Calculated properties

When SrCrP2O7 (space group P21/c) is calculated with r²SCAN+U, the me* along b is 4.0 m_e.
We ran Eliashberg theory (on r²SCAN's linear response, with PBEsol's spin-orbit correction) on WRu₃ (space group P6₃/mmc) and found that its r2SCAN electronic specific heat coefficient γ, including any spin-orbit correction is 20.29 mJ/(mol K²), its anisotropic Eliashberg Tc (r2SCAN, with any spin-orbit correction) is 10.7 K, its EPC constant λ is 0.89, its Tc (iso. Eliashberg, r2SCAN, incl. any SOC correction) is 9.7 K, its relative spread of the superconducting gap over the Fermi surface (r2SCAN, with any SOC correction) is 40 % and its intrinsic London penetration depth from r²SCAN, with any correction for spin-orbit coupling is 51 nm.
We ran r²SCAN+rVV10 on TlTaOCl₄ (space group C2) and found that its calculated minimum vertical gap between the valence and conduction bands is 2.83 eV and its calculated SOC-corrected band gap is 2.37 eV.
We ran r²SCAN+rVV10 on the P6̄m2 TaN (101̄0)/Fm3̄m Ir (110) interface and found that its work of separation W_sep is 3.32 J/m2, its closest atomic contact across the interface is 2.02 Å and its ΔΦ (film relative to the substrate) is 0.33 eV.
We ran r²SCAN on calciotantite (CaTa₄O₁₁) and found that its phonon free energy at 50 K is 69 meV per atom, its phonon free energy at 100 K is 68 meV per atom, its phonon free energy at 200 K is 59 meV per atom, its phonon free energy at 298 K is 42 meV per atom, its phonon free energy at 600 K is -43 meV per atom and its phonon free energy at 1000 K is -212 meV per atom.
We ran r²SCAN on V₃Fe₄ (space group R3̄) and found that its net spin moment is 0.7 Bohr magnetons per atom.
We ran r²SCAN with HSE06 band edges on F on O's site in Sr3P6O6N8 (space group P-3) (in equilibrium with the phases into which the crystal would decompose) (remark: further charges may be stable) and found that its defect formation energy E^f for a mid-gap Fermi level is 2.70 eV.
We ran r²SCAN on Ba₂Pd₄AuGa₃ (space group P4̄m2) and found that its Fermi-level DOS including spin-orbit effects is 0.45 per eV per atom.
We ran r²SCAN on RuNiCuGa (space group F4̄3m) and found that its density is 9.885 g cm⁻³, its average nearest-neighbor distance ⟨dNN⟩ is 2.519 Å, its a-axis lattice constant is 5.818 Å and its average Cu-site bond length (8 nearest neighbors) is 2.519 Å.
We ran LDA on half-Heusler yttrium platinum antimonide and found that its a-axis lattice constant is 6.480 Å. Experiment gives it a = 6.538 Å (MgAgAs type).
When Magnéli phase V₈O₁₅ is calculated with HSE06, the conduction-band effective mass along the lightest axis is 1.3 m_e, the electron density-of-states effective mass is 2.5 m_e, the effective conduction band density of states (300 K) is 1e+20 cm^-3, the effective mass of a hole (m*h) is 3.5 m_e, the mh* in the lightest direction is 1.6 m_e and the DOS effective mass m*_DOS (holes) is 2.5 m_e.
We ran r²SCAN on In substituting for Sn (site 5 of 5) in Sn5Ge11 (space group Pm) (1 in 10) and found that its a-axis lattice constant is 7.308 Å, its cell length b is 4.175 Å, its unit-cell edge length c is 13.90 Å, its doped-site bond distance d_avg, averaged over the 4 nearest neighbours is 2.708 Å and its ΔV/V (per-atom volumes) is -0.386 %.
When YMn₂Cu (space group R3m) (on the lattice of YMn2Zn) is calculated with PBEsol (remark: doubtful), the wavenumber of the lowest-lying optical phonon at the Brillouin zone centre (negative if imaginary) is 118.3 1/cm.
We ran r²SCAN+SOC on YbPo (space group Fm-3m) (remark: The undoped crystal's own electrons and holes change the coefficient by 10 μV/K or more up to 10²¹ per cm³ at 300 K, up to 10²¹ at 600 K and up to 10²¹ at 900 K, and the second set's often at heavier doping and lower temperature too. Those values, of which some even have their sign reversed, hang on the overlap, and on giving electrons and holes the same relaxation time. r2SCAN can close a real gap. HSE06 gives these bands a gap of 0.45 eV; The holes are so heavy that they may hop rather than move in bands, which the calculation assumes) and found that its undoped conductivity σ divided by scattering time τ at room temperature is 30 ×10¹⁸ per Ω m s, its undoped conductivity σ divided by scattering time τ at 600 K is 63 ×10¹⁸ per Ω m s and its undoped conductivity σ divided by scattering time τ at 900 K is 95 ×10¹⁸ per Ω m s.
We ran MACE-MPA-0 (machine-learned potential) on GaAl₆NAs₆ (space group Cm) (+2.4% uniaxial strain along [100]) and found that its strain energy per atom is 2.067 meV per atom and its uniaxial stress (+ tensile, − compressive) is 1.332 GPa.
When interstitial F next to interstitial F in monoclinic ZrO2 (space group P21/c) is calculated with HSE06 (remark: the host may rearrange around F_i–F_i(0)), the metastable (-/0) charge transition level above the VBM is 2.90 eV and the metastable (-/0) charge transition level below the CBM is 2.31 eV.
We ran r²SCAN on Hf2CoNi (space group P4/mmm) and found that its bare Drude plasma energy is 3.80 eV, its lowest plasmon frequency is 18.07 eV, its solar absorptance at zero transmittance is 45 %, its luminous transmittance of a 10 nm thick film is 31 % and its mean ε2 over 800–2500 nm (interband only, no Drude term) is 37.
When the (010) facet of zirconium(IV) telluride (ZrTe₂) (space group C2/m) (3.9 Å film) is calculated with PBEsol, the calculated Eg^dir is 0.580 eV.
We ran r²SCAN on LaRhGa (space group Pnma) and found that its ε′(633 nm) is 7.2 and its optical dielectric constant (imaginary part, 633 nm) is 21.
We ran TM on In₆Sb₂Se₃S (space group Amm2) (remark: doubtful: it includes the strain energy of another functional's geometry) and found that its E_mix (ref. In₃SbSe₂ and In₃SbS₂, both I4/mmm) is 1.322 meV per atom.
When Hf₃V₄N₇ (space group C2/m) is calculated with LDA, the DOS within ~0.4 eV of EF is 0.349 states/eV per atom.
We ran r²SCAN on Cu₂VO₅ (space group P1̄) and found that its ΔEf is -1.4 eV/atom.
We ran r²SCAN on Ti₂Ni₂Au (space group P4/mbm) (remark: metallic, and in good metals electrons carry most of the heat) and found that its B/G is 2.28, its longitudinal speed of sound is 5.38 km/s, its transverse sound velocity is 2.83 km/s, its average speed of sound is 3.17 km/s, its Debye temperature θD is 392 K and its minimum lattice contribution to the thermal conductivity is 1.1 W/(m K).
When C₁₃H₈AgF₃N₄O₃S₂ (space group P1̄) is calculated with r²SCAN+rVV10, the ΔEf is -0.3 eV/atom.